DFT results

crystal; symmetry; theory; peak figure of merit with holes at 900 K for the lattice scaled from 300 K
Ag₃AuIn₂Ga₂Te₈; P2, No. 3; derived from AMSET without the carriers' screening of phonons (r2SCAN's bands fitted to HSE06's, with spin-orbit coupling), and from the phonons' Boltzmann equation (r2SCAN+rVV10); 2.71